First-principles data

monoclinic PbBiO(AsO4) (C2/m, no. 12) was studied in hybrid DFT (HSE06), where its optical dielectric constant equals 4.44, its refraction index equals 2.11, its Δn equals 0.102, its R (below Eg) equals 0.127 and its optical polarizability equals 15.4 Å³ per formula unit.